First-principles data

| Formula | Symmetry | System | Method | Remark | Result |
|---|---|---|---|---|---|
| Li2CrP2O7 | P21 | - | r2SCAN+U | - | electron mass parallel to the b-axis 4.0 m_e; effective electron mass in the c direction 5.3 m_e |
| amorphous Ge16Si11P6Se67 | - | - | r2SCAN with HSE06's shift | a learned potential made the glass | real part of the refractive index at 1550 nm 2.317 |
| tetragonal CeLi₂In | P4/mmm | - | PBEsol | - | formation energy from the elements -0.02 eV/atom |
| monoclinic C₆H₄Ag₂N₂O₅ | P2₁/c | fluorine substitutional on oxygen (F_O), Wyckoff 4e, x = 0.18, y = 0.52, z = 0.25, equilibrated with the competing phases the compound would decompose into | r2SCAN+rVV10 with HSE06 band edges | further charges may be stable | defect formation energy at mid-gap 1.09 eV |
| monoclinic Na₆HCl₅ | C2/m | - | r2SCAN | - | number of electrons in occupied 1s states per H atom 1.6; mean energy of the filled hydrogen 1s states measured from the valence band edge -0.09 eV; number of electrons in occupied 3p states per Cl atom 5.8; mean energy of the filled chlorine 3p states measured from the valence band edge -2.24 eV |
| monoclinic CoAu₂F₈ | P2₁/c | - | r2SCAN+U | - | a-axis hole mass m_h,a 44 m_e |
| rhombohedral IrF₃ | R3̄c | - | r2SCAN | - | bulk modulus B 67 GPa |
| monoclinic ordered Ge₀.₄₃₇₅Si₀.₅₆₂₅ | Pm | - | r2SCAN shifted to the HSE06 gap | - | theoretical onset energy in excess of the band gap E_g 1.36 eV; direct absorption edge (α = 10 μm⁻¹) 2.70 eV; direct contribution to the absorption coefficient at 589 nm 0.53 per μm; theoretical maximum power conversion efficiency of a 0.5 μm thick solar cell from direct absorption 8.1 % |
| orthorhombic CaMg₂Ga | Cmcm | - | r2SCAN | - | G 28.5 GPa; E-modulus 69.2 GPa; Poisson's coefficient ν 0.21; crystal density 2.72 g cm⁻³; B 39.7 GPa; universal anisotropy index (5G_V/G_R + K_V/K_R − 6) 0.75 |
| orthorhombic VSI(100) slab | Pnma | - | r2SCAN+rVV10 | - | γ_surf 0.13 J m-2 |
| Ba4Co3NbO12 | P1 | - | r2SCAN+U | - | bandgap pressure coefficient α_P -23.3 meV/GPa; theoretical hydrostatic deformation potential of the gap (dE_g/dlnV) 3.07 eV; theoretical direct band gap deformation potential ∂E_g,dir/∂ln V 2.74 eV; d ln μ/d ln V of the magnetic moment μ 2.64; B 132 GPa |
| tetragonal Cs₂NpI₂Br₄ | I4/mmm | - | r2SCAN+rVV10 | - | site-resolved magnetic moment (Np) 2.99 Bohr magnetons; site-resolved magnetic moment (I) -0.04 Bohr magnetons |
| monoclinic ZrSi₂O₆ | C2/c | vacancy on the oxygen sublattice (V_O), on the 8f position with (x, y, z) = (0.14, 0.5, 0.96) | r2SCAN with HSE06 band edges | further charges may be stable | (2+/0) level relative to the valence band maximum 3.84 eV; (2+/0) level's depth below the conduction band minimum 2.95 eV; (0/-) level relative to the valence band maximum 6.25 eV; (0/-) level's depth below the conduction band minimum 0.54 eV |
| 2H-WTe₂ | - | - | HSE06 with spin–orbit coupling | - | undoped electrical conductivity over relaxation time at 600 K 0.00092 ×10¹⁸ per Ω m s; undoped electrical conductivity over relaxation time at 900 K 0.038 ×10¹⁸ per Ω m s |
| monoclinic Tl₂NpPuSe₄ | P2/m | - | r2SCAN+rVV10 | - | max. atomic-sphere spin moment m_s 4.87 Bohr magnetons |
| B33 HfNi | - | - | r2SCAN | - | volume per atom 16.0 A^3/atom |